DFT results

Task: estimate the r2SCAN result for Ca6 Mg1 Sr12 (space group R-3).
Answer: minimum calcium–magnesium bond distance d_min 3.71 Å, shortest Sr–Sr distance 3.97 Å and minimum strontium–calcium bond distance d_min 4.05 Å

Task: estimate the r2SCAN result for Au2 Pd8 Se1 (space group Imm2).
Answer: minimum palladium–selenium bond distance d_min 2.39 Å, shortest Pd–Pd distance 2.74 Å and minimum palladium–gold bond distance d_min 2.80 Å